Calculated properties

* LaSiBO5 stillwellite in P31: r2SCANh (remark: without LO-TO splitting) ω_max(Γ) 1158 1/cm
* Lu2N in R-3m: PBEsol (remark: without LO-TO splitting) ω_max(Γ) 421 1/cm
* Cd3HgS3Se in Cm: MACE-MPA-0 (machine-learned potential) (remark: without LO-TO splitting) ω_max(Γ) 264 1/cm
* Ga4AlP5 in R3m: PBEsol (remark: without LO-TO splitting) ω_max(Γ) 450 1/cm
* Ca19Ag8N7 in Fm-3m: r2SCAN (remark: has imaginary modes; without LO-TO splitting) ω_max(Γ) 521 1/cm
* ScSnTe in P4/nmm, -0.5% biaxial strain in the (001) plane: r2SCAN (remark: without LO-TO splitting) ω_max(Γ) 187 1/cm
* Pd2HfGe2 in I4/mmm: PET-OMat-S (machine-learned potential) (remark: without LO-TO splitting) ω_max(Γ) 306 1/cm
* ScAgOSe in P4/nmm: MACE-MPA-0 (machine-learned potential) (remark: without LO-TO splitting) ω_max(Γ) 478 1/cm
* In3Te4 in R-3m, -1.5% uniaxial strain along [1-100]: r2SCAN+D3(BJ) (remark: without LO-TO splitting) ω_max(Γ) 161 1/cm
* La3Y2 in R-3m: PBEsol (remark: without LO-TO splitting) ω_max(Γ) 111 1/cm
* NaAlSe2 in P-3m1: LDA (remark: without LO-TO splitting) ω_max(Γ) 387 1/cm
* VNiSi in Imma: HSE06 (remark: without LO-TO splitting) ω_max(Γ) 579 1/cm